At the r2SCAN level, Ba2ZnS3 (space group Pnma, no. 62) shows a cell volume V (24 atoms) of 646.1 Å³.
At the r2SCAN+rVV10 level, Bi3SI3 (space group P21/m) shows a cell volume V of 541.2 Å³, a number of atoms in the cell of 14 and a volume per atom of 38.66 Å³.
At the r2SCAN level, LiLu2NbO6 (space group R3, no. 146) shows a cell volume V (hexagonal axes, 30 atoms) of 376.5 Å³.
At the MACE-MPA-0 (machine-learned potential) level, La2SO6 (space group C2/c, no. 15) shows a cell volume V (Z = 4) of 502.2 Å³.
At the PBE level, rock-salt LaTe shows a cell volume V of 272.6 Å³, a number of atoms in the cell of 8 and a volume per atom of 34.07 Å³.
According to WC, MgLaAg2 (space group R-3m, no. 166) has a cell volume V (hexagonal axes, Z = 3) of 279.7 Å³.
According to PET-OMat-S (machine-learned potential), Al3NAs2 (space group I-4m2, no. 119) has a cell volume V of 218.0 Å³ and a number of atoms in the cell of 12.
According to PBEsol, SrSnHgO2Cl2 (space group Cm) has a cell volume V of 292.1 Å³ and a number of atoms in the cell of 14.
At the PET-OMat-S (machine-learned potential) level, Ga3VO7 (space group R3m, no. 160) shows a cell volume V (hexagonal axes) of 411.7 Å³ and a number of formula units Z of 3.
At the PET-MAD-S 1.6 (machine-learned potential) level, RbReN2F2 (space group C2/c, no. 15) shows a cell volume V (24 atoms) of 417.2 Å³.
At the r2SCAN level, SrBa (space group Pm-3m) shows a cell volume V of 121.8 Å³ and a number of formula units Z of 1.
According to PET-OMAD-S (machine-learned potential), ScP2 (space group P6/mmm, no. 191) has a cell volume V (Z = 1) of 47.99 Å³.